At the PBEsol level, tetragonal Mn$_5$Tl$_2$Al in I4/mmm (remark: not the ground state) shows a volume of the unit cell (16 atoms) of 230.3 Å³.

At the EAM (force field) level, orthorhombic Ti$_6$Co$_5$Cu in Immm shows a unit-cell volume (24 atoms) of 342.3 Å³ and a volume per atom of 14.26 Å³.

At the MACE-MPA-0 (machine-learned potential) level, CsKCd2Cl6 in Fm-3m shows a unit cell volume of 1196 Å³, a number of formula units Z of 4 and a volume per atom of 29.90 Å³.

At the r²SCAN level, rock-salt NbC shows a volume of the conventional unit cell (8 atoms) of 90.01 Å³ and a volume per atom of 11.25 Å³.

According to r²SCAN, orthorhombic BaAg$_2$AlS$_4$ in I222 has a unit cell volume of 366.9 Å³ and a number of atoms in the cell of 16.

According to r²SCAN, cubic Gd$_3$Al in Pm$\bar{3}$m has a unit cell volume (Z = 1) of 111.2 Å³.

At the PBEsol level, Al7As5Sb2 in R3m shows a cell volume V (hexagonal axes, Z = 3) of 1032 Å³.

According to PET-OMAD-S (machine-learned potential), tetragonal PtZnAl$_4$ in I422 has a volume of the conventional unit cell of 190.3 Å³, a number of formula units Z of 2 and a volume per atom of 15.86 Å³.